Ti2GaC MAX phase in P63/mmc was studied in PBEsol+DMFT, where its Sommerfeld coefficient equals 3.440 mJ/(mol K²). Within PBEsol+DMFT, orthorhombic Sr₂Ru₄Ge₂AsP in Amm2 is found to have a Sommerfeld coefficient of 10.57 mJ/(mol K²).